First-principles data

NiPt5GaAl [P4/mmm], (110) surface / r2SCAN / work function φ: 4.94 eV
NaYSe₂ [R3̄m, rhombohedral] / r2SCAN+rVV10 shifted to the HSE06 gap / direct optical absorption onset E_onset at 1 μm⁻¹: 3.74 eV / calculated onset energy in excess of the band gap Eg: 1.05 eV / direct optical absorption onset E_onset at 10 μm⁻¹: 3.78 eV / 589 nm absorption coefficient due to k-conserving transitions: 0.00 per μm / ideal solar cell efficiency η (thickness L = 0.5 μm, direct absorption): 0.3 %
cubic TaN(100) on a Ba₃V₂O₈(011̄2) substrate / r2SCAN+rVV10 (remark: this method failed a lab check: work of separation) / ideal work of separation: 1.04 J m⁻²
Au₅ZnGa [Cmcm, orthorhombic] / r2SCAN / modulus of rigidity (G): 21 GPa / Young's modulus of elasticity: 59 GPa